DFT results

1. NiPd3InSn in P3m1, No. 156: SCAN (remark: doubtful: it includes the strain energy of another functional's geometry) formation energy from the elements -0.34 eV/atom
2. ZrPtSi2 in P21/m, No. 11, neutral interstitial silicon, 32-atom supercell, referenced to the pure elements: r²SCAN energy of formation 3.86 eV
3. Ca2Zn5Ga3 in Ibam, No. 72: r²SCAN ρλ figure of merit along the worst transport axis 14.7 ×10⁻¹⁶ Ω m²
4. RaYbAgSe3 in Cmcm, No. 63: r2SCAN+rVV10 density of states at the Fermi energy 0.46 per eV per atom
5. Cr4Fe in C2/m, No. 12: r²SCAN C46 -4.5 GPa
6. Hf_Ni at the NiSi0.5Ge0.5(10-1)/Si0.5Ge0.5(111) interface, 1.88×10¹⁴ cm⁻²: r²SCAN (remark: another sort of site lies lower; a lone dopant may differ; an idealized interface; this method failed its lab check) barrier height for electrons (ΦB,n) 0.48 eV, Schottky barrier height for holes 0.12 eV
7. SrNiAl4 in Pmma: r²SCAN D_calc 3.70 g cm⁻³, formation energy with respect to competing phases 15 meV atom⁻¹, energy of cohesion 3.89 eV/atom, electronic DOS g(EF) 0.27 per eV per atom
8. MgCdTe2 in R3m, No. 160, cadmium on the magnesium site, at the allowed chemical potentials that minimize its formation energy: r2SCAN+rVV10 with HSE06 band edges charge-state 0 formation energy (EF at the VB maximum) -0.01 eV
9. V6MoSi in Pm-3, No. 200: r²SCAN shortest V–V distance 2.36 Å, shortest V–Si distance 2.65 Å, shortest V–Mo distance 2.66 Å
10. V4WRu in Cmmm, No. 65: r²SCAN ρλ figure of merit along the worst transport axis 11.6 ×10⁻¹⁶ Ω m²
11. Zn3C in R-3m: BEEF-vdW formation energy from the elements 0.72 eV/atom
12. InRhF6 in R-3, No. 148: r²SCAN minimum optical phonon frequency ω_min at the Γ point (imaginary modes negative) 144.2 1/cm, ε∞ (isotropic average) 2.880, n_avg (long-wavelength limit, mean over directions) 1.697